Computed values

SrYLuF₈ [C2/c, no. 15] / HSE06 / calculated energy gap 9.35 eV